Crystal	Symmetry	System	Theory	Remark	Number of unpaired electrons (q = -1)	Number of unpaired electrons (q = -2)
MgZn2Te3	Cc	magnesium-site vacancy	r2SCAN+rVV10 with HSE06 band edges	further charges may be stable	1	0.00